Within r²SCAN, Pd₁₂GeBi₃ (P4/mmm) is found to have a mean Bader effective charge Q_B of Pd of -0.20 e, a mean Bader effective charge Q_B of Ge of 0.47 e and a mean Bader effective charge Q_B of Bi of 0.65 e. Within HSE06, aluminum-vacancy-assisted migration of aluminum-site silicon in wurtzite aluminium nitride (q=-2) (remark: this method missed its lab check) is found to have a barrier height for (0 0 1) in-plane migration of 3.36 eV.